Y3Sc2In2N7 (I4/mmm) / r2SCAN / unit-cell volume (Z = 2) 370.9 Å³
KGdCuO3 (C2/m) / r2SCAN+U / unit-cell volume (24 atoms) 345.6 Å³
BaCuGaP2 (I-4m2) / PBE / cell volume (Z = 2) 209.1 Å³
MoPt3Al2 (P4/mmm) / HSE06 / unit cell volume (Z = 1) 86.74 Å³
Cs2ZrF6 (P-3m1) / PET-MAD-S 1.6 (machine-learned potential) / unit-cell volume (Z = 1) 175.6 Å³
Cu5Zn2Ga2 (C2/m) / r2SCAN / unit cell volume 236.9 Å³ / number of atoms in the cell 18
Zr2PdCu3Al2 (P3m1) / HSEsol / unit-cell volume 123.9 Å³ / number of formula units Z 1
CsKCuCl4 (P21/m) / r2SCAN+rVV10 / unit cell volume 402.1 Å³ / number of formula units Z 2 / volume per atom 28.72 Å³
CmAlH6 (R-3m) / r2SCAN / unit-cell volume (hexagonal axes, 24 atoms) 212.4 Å³ / volume per atom 8.850 Å³
TlLiIrCl6 (P312) / MACE-MPA-0 (machine-learned potential) (remark: doubtful: it relaxed to a cell whose proportions differ from the given one's by over 8%) / cell volume (Z = 1) 263.0 Å³
EuGa4 (I4/mmm) / r2SCAN / unit cell volume 201.7 Å³ / number of atoms in the cell 10
AgGaTe2 (I-42d) / vdW-DF2 / unit-cell volume 560.8 Å³ / number of formula units Z 4
PdCoNi2 (P-6m2) / PBEsol / unit cell volume 46.56 Å³ / number of formula units Z 1
SiSn (P3m1) / PBEsol / unit-cell volume 160.8 Å³ / number of formula units Z 3
Ag16PbCd8Ge7S32 (P1) / r2SCANh / conventional cell volume 1492 Å³ / number of atoms in the cell 64
RbK2YI6 (R3) / r2SCAN+rVV10 / volume of the unit cell (hexagonal axes) 1422 Å³ / number of formula units Z 3
Mn2FePb (P4/mmm) / MACE-MPA-0 (machine-learned potential) (remark: doubtful: it relaxed to a cell whose proportions differ from the given one's by over 8%) / unit cell volume 62.85 Å³ / number of formula units Z 1
BaAgO2 (P4/mmm) / r2SCAN-L / volume of the unit cell 67.32 Å³ / number of atoms in the cell 4
GaAlTe3 (R3c) / PBEsol / conventional cell volume (hexagonal axes, 30 atoms) 805.7 Å³
cubic GaP / r2SCAN / unit cell volume (8 atoms) 161.8 Å³ / volume per atom 20.23 Å³
AuGaCl4 (I-4) / PET-MAD-S 1.6 (machine-learned potential) (remark: doubtful: it relaxed to a cell whose proportions differ from the given one's by over 8%) / unit-cell volume (Z = 2) 339.5 Å³
HfTi2O6 (C2) / PBEsol / conventional cell volume 377.0 Å³ / number of atoms in the cell 18 / volume per atom 20.95 Å³
Ti4Ir2Zn3 (C2/m) / r2SCAN / cell volume V 279.0 Å³ / number of atoms in the cell 18 / volume per atom 15.50 Å³
ZrN (P63/mmc) / AM05 / unit cell volume (4 atoms) 47.12 Å³ / volume per atom 11.78 Å³
KNi3Pb5 (P6/mmm) / r2SCAN / volume of the conventional unit cell 232.2 Å³ / number of atoms in the cell 9
CrW3Cu4Al4 (I4mm) / BEEF-vdW / unit cell volume (24 atoms) 340.2 Å³
EuGe2 (P6/mmm) / PET-OMat-S (machine-learned potential) / conventional cell volume 72.78 Å³ / number of formula units Z 1
BaCa3Ni (Pm-3m) / r2SCAN / volume of the unit cell (Z = 1) 187.2 Å³
K2Ra2V3F12 (P-3m1) / r2SCAN+rVV10 / cell volume (Z = 1) 278.4 Å³ / volume per atom 14.65 Å³
β-brass (CuZn) (Pm-3m) / PBEsol / unit-cell volume (2 atoms) 24.76 Å³ / volume per atom 12.38 Å³
ScZr3N4 (Pm-3m) / PET-OMat-S (machine-learned potential) / volume of the unit cell (8 atoms) 95.77 Å³
TaZnGe2 (P4/nmm) / PET-OMat-S (machine-learned potential) / volume of the conventional unit cell (8 atoms) 131.5 Å³